cubic bismuth dioxide by rSCAN (remark: doubtful: it includes the strain energy of another functional's geometry) → total energy with respect to the rutile-type structure 76.45 meV per atom